Calculated properties

r2SCAN run on Ga2MoO4(SeO3)2 in #62 finished: high-frequency edge of the phonon DOS = 997 cm^-1, average phonon frequency ⟨ω⟩ = 390 cm^-1, Debye temperature from the mean phonon frequency = 749 K, largest phonon DOS gap = 46 cm^-1, zero-point energy = 72.6 meV atom⁻¹, specific isochoric heat capacity cv at T = 298 K = 0.496 J/(g K)
r2SCAN run on C15 HfMo2 finished: high-frequency edge of the phonon DOS = 331 cm^-1, average phonon frequency ⟨ω⟩ = 167 cm^-1, Debye temperature from the mean phonon frequency = 321 K, largest phonon DOS gap = 0 cm^-1, zero-point energy = 31.1 meV atom⁻¹, specific isochoric heat capacity cv at T = 298 K = 0.190 J/(g K)
r2SCAN+rVV10 run on AgSc5Te8 in F-43m finished: high-frequency edge of the phonon DOS = 257 cm^-1, maximum ωLO(Γ) = 257 cm^-1, average phonon frequency ⟨ω⟩ = 129 cm^-1, Debye temperature from the mean phonon frequency = 247 K, largest phonon DOS gap = 16 cm^-1, zero-point energy = 24.0 meV atom⁻¹
r2SCAN run on KSmPdO3 in C2/m finished: high-frequency edge of the phonon DOS = 748 cm^-1, maximum ωLO(Γ) = 748 cm^-1, average phonon frequency ⟨ω⟩ = 271 cm^-1, Debye temperature from the mean phonon frequency = 520 K, largest phonon DOS gap = 58 cm^-1, zero-point energy = 50.4 meV atom⁻¹
r2SCAN run on Ba3In2O5Se in #123 finished: high-frequency edge of the phonon DOS = 721 cm^-1, maximum ωLO(Γ) = 721 cm^-1, average phonon frequency ⟨ω⟩ = 220 cm^-1, Debye temperature from the mean phonon frequency = 422 K, largest phonon DOS gap = 42 cm^-1, zero-point energy = 40.9 meV atom⁻¹
r2SCAN+rVV10 run on RbGdS2 in #166 finished: high-frequency edge of the phonon DOS = 285 cm^-1, maximum ωLO(Γ) = 283 cm^-1, average phonon frequency ⟨ω⟩ = 156 cm^-1, Debye temperature from the mean phonon frequency = 299 K, largest phonon DOS gap = 29 cm^-1, zero-point energy = 28.9 meV atom⁻¹
r2SCAN run on garnet-type Sr3Y2Ge3O12 finished: high-frequency edge of the phonon DOS = 787 cm^-1, average phonon frequency ⟨ω⟩ = 347 cm^-1, Debye temperature from the mean phonon frequency = 666 K, largest phonon DOS gap = 144 cm^-1, zero-point energy = 64.6 meV atom⁻¹, specific isochoric heat capacity cv at T = 298 K = 0.454 J/(g K)
r2SCAN+rVV10 run on WTeSe in #187 finished: high-frequency edge of the phonon DOS = 297 cm^-1, average phonon frequency ⟨ω⟩ = 165 cm^-1, Debye temperature from the mean phonon frequency = 317 K, largest phonon DOS gap = 0 cm^-1, zero-point energy = 30.8 meV atom⁻¹, specific isochoric heat capacity cv at T = 298 K = 0.181 J/(g K)
r2SCAN run on LiYS2 in #166 finished: high-frequency edge of the phonon DOS = 361 cm^-1, maximum ωLO(Γ) = 361 cm^-1, average phonon frequency ⟨ω⟩ = 197 cm^-1, Debye temperature from the mean phonon frequency = 379 K, largest phonon DOS gap = 0 cm^-1, zero-point energy = 36.7 meV atom⁻¹
r2SCAN run on Rb2PtC2 in P-3m1 finished: high-frequency edge of the phonon DOS = 1842 cm^-1, average phonon frequency ⟨ω⟩ = 306 cm^-1, Debye temperature from the mean phonon frequency = 588 K, largest phonon DOS gap = 1145 cm^-1, zero-point energy = 57.0 meV atom⁻¹, specific isochoric heat capacity cv at T = 298 K = 0.266 J/(g K)
r2SCAN+rVV10 run on SnGe2Se3 in P3m1 finished: high-frequency edge of the phonon DOS = 202 cm^-1, average phonon frequency ⟨ω⟩ = 110 cm^-1, Debye temperature from the mean phonon frequency = 211 K, largest phonon DOS gap = 0 cm^-1, zero-point energy = 20.5 meV atom⁻¹, specific isochoric heat capacity cv at T = 298 K = 0.291 J/(g K)
r2SCAN run on BaIn2F8 in #12 finished: high-frequency edge of the phonon DOS = 498 cm^-1, maximum ωLO(Γ) = 487 cm^-1, average phonon frequency ⟨ω⟩ = 254 cm^-1, Debye temperature from the mean phonon frequency = 488 K, largest phonon DOS gap = 0 cm^-1, zero-point energy = 47.3 meV atom⁻¹
r2SCAN run on NZP-type CaHf4(PO4)6 finished: high-frequency edge of the phonon DOS = 1257 cm^-1, maximum ωLO(Γ) = 1257 cm^-1, average phonon frequency ⟨ω⟩ = 486 cm^-1, Debye temperature from the mean phonon frequency = 932 K, largest phonon DOS gap = 311 cm^-1, zero-point energy = 90.4 meV atom⁻¹
r2SCAN run on La4Al3O10 in I4/mmm (remark: has imaginary modes; may be too low, without LO-TO splitting) finished: high-frequency edge of the phonon DOS = 782 cm^-1
r2SCAN run on La4Pb3 in I-43d (remark: may be too low, without LO-TO splitting) finished: high-frequency edge of the phonon DOS = 120 cm^-1
r2SCAN+U run on HoCrO4 (holmium chromate) in #98 finished: high-frequency edge of the phonon DOS = 947 cm^-1, average phonon frequency ⟨ω⟩ = 373 cm^-1, Debye temperature from the mean phonon frequency = 716 K, largest phonon DOS gap = 268 cm^-1, zero-point energy = 69.4 meV atom⁻¹, specific isochoric heat capacity cv at T = 298 K = 0.400 J/(g K)
r2SCAN run on CuNbTe2 in P21/m finished: high-frequency edge of the phonon DOS = 253 cm^-1, average phonon frequency ⟨ω⟩ = 141 cm^-1, Debye temperature from the mean phonon frequency = 270 K, largest phonon DOS gap = 13 cm^-1, zero-point energy = 26.2 meV atom⁻¹, specific isochoric heat capacity cv at T = 298 K = 0.232 J/(g K)
r2SCAN+rVV10 run on TlCuSe in #129 (remark: may be too low, without LO-TO splitting) finished: high-frequency edge of the phonon DOS = 174 cm^-1
r2SCAN+rVV10 run on CaSn4Te5 in #71 finished: high-frequency edge of the phonon DOS = 184 cm^-1, maximum ωLO(Γ) = 184 cm^-1, average phonon frequency ⟨ω⟩ = 86 cm^-1, Debye temperature from the mean phonon frequency = 166 K, largest phonon DOS gap = 19 cm^-1, zero-point energy = 16.1 meV atom⁻¹
r2SCAN+U run on YVF7 in #14 finished: high-frequency edge of the phonon DOS = 737 cm^-1, maximum ωLO(Γ) = 737 cm^-1, average phonon frequency ⟨ω⟩ = 295 cm^-1, Debye temperature from the mean phonon frequency = 566 K, largest phonon DOS gap = 57 cm^-1, zero-point energy = 54.9 meV atom⁻¹
r2SCAN run on RhSbS in #29 finished: high-frequency edge of the phonon DOS = 354 cm^-1, average phonon frequency ⟨ω⟩ = 214 cm^-1, Debye temperature from the mean phonon frequency = 411 K, largest phonon DOS gap = 29 cm^-1, zero-point energy = 39.8 meV atom⁻¹, specific isochoric heat capacity cv at T = 298 K = 0.264 J/(g K)
r2SCAN run on CuPt2RhO6 in #65 (remark: may be too low, without LO-TO splitting) finished: high-frequency edge of the phonon DOS = 761 cm^-1
r2SCAN run on ZnRhF6 in P-31c finished: high-frequency edge of the phonon DOS = 662 cm^-1, average phonon frequency ⟨ω⟩ = 284 cm^-1, Debye temperature from the mean phonon frequency = 546 K, largest phonon DOS gap = 31 cm^-1, zero-point energy = 52.9 meV atom⁻¹, specific isochoric heat capacity cv at T = 298 K = 0.590 J/(g K)
r2SCAN run on AgZnF6 in #163 finished: high-frequency edge of the phonon DOS = 586 cm^-1, average phonon frequency ⟨ω⟩ = 261 cm^-1, Debye temperature from the mean phonon frequency = 500 K, largest phonon DOS gap = 26 cm^-1, zero-point energy = 48.5 meV atom⁻¹, specific isochoric heat capacity cv at T = 298 K = 0.596 J/(g K)